SnAuAs (C2, #5) by r2SCAN → unit cell volume (Z = 4) 302.4 Å³
Zr2BiNaO6 (P4mm, #99) by r2SCAN → unit cell volume (10 atoms) 143.9 Å³
WSr2TeO8 (I-4, #82) by SevenNet-0 (machine-learned potential) → unit cell volume 370.9 Å³, number of formula units Z 2, volume per atom 15.45 Å³
Pd4Hf3Si4 (Immm, #71) by HSE12 → unit cell volume 347.5 Å³, number of formula units Z 2, volume per atom 15.79 Å³
Al4P2AsSb (Cm, #8) by GFN1-xTB (tight binding) → unit cell volume (16 atoms) 354.7 Å³, volume per atom 22.17 Å³
Zn3MgSSe3 (Cm, #8) by PBEsol → unit cell volume 358.5 Å³, number of formula units Z 2
BaAg3Au (I4mm) by r2SCAN → unit cell volume (Z = 2) 245.4 Å³, volume per atom 24.54 Å³
GaCo2Nb (P4/mmm, #123) by PBEsol → unit cell volume 50.08 Å³, number of formula units Z 1
Na3PO4 (Pnma, #62) by r2SCAN → unit cell volume 388.8 Å³, number of atoms in the cell 32
CaInLaGa (F-43m) by r2SCAN → unit cell volume (16 atoms) 445.8 Å³
BiPdHf (P-62m, #189) by r2SCAN → unit cell volume (Z = 3) 187.6 Å³
WCo7 (Fm-3m) by LDA → unit cell volume 336.4 Å³, number of atoms in the cell 32
HfGa7In9MnCu18O36 (P3m1, #156) by r2SCAN → unit cell volume (Z = 1) 901.4 Å³
WTeO6 (R-3, #148) by r2SCAN+U → unit cell volume (hexagonal axes, Z = 3) 291.1 Å³
AlY2InN4 (I-4, #82) by vdW-DF3-opt2 → unit cell volume 245.1 Å³, number of formula units Z 2
LaO3 (Cmcm, #63) by PBEsol → unit cell volume (Z = 4) 209.6 Å³
MgSiN2 (R3m, #160) by PBEsol → unit cell volume (hexagonal axes) 130.2 Å³, number of formula units Z 3
L21 InZrPd2 by vdW-DF2 → unit cell volume 315.5 Å³, number of atoms in the cell 16, volume per atom 19.72 Å³
PtCo3V2Si2 (Pm) by PBEsol → unit cell volume 95.83 Å³, number of atoms in the cell 8, volume per atom 11.98 Å³
Sc7YAg8Cs16Br48 (Fm-3m, #225) by HSEsol → unit cell volume 10430 Å³, number of atoms in the cell 320
NaAsS2 (C2/c, #15) by PBEsol → unit cell volume (Z = 4) 348.4 Å³, volume per atom 21.78 Å³
LaPb2TlBr8 (P2/m, #10) by r2SCAN+rVV10 → unit cell volume 449.3 Å³, number of formula units Z 1
Mn4Ni3SrO12 (Im-3, #204) by PBE+U → unit cell volume 405.6 Å³, number of formula units Z 2
MnNbTa (Imma, #74) by PBEsol → unit cell volume 185.8 Å³, number of atoms in the cell 12, volume per atom 15.48 Å³